Simulation summary

## orthorhombic Bi3CoO6 (Cmc2_1, #36)
r2SCAN+U results
total spin moment: 0.00 μB per formula unit

## Cu2Ge3As4 (I-4m2)
DFT-r2SCAN results
total spin moment: 0.00 μB per formula unit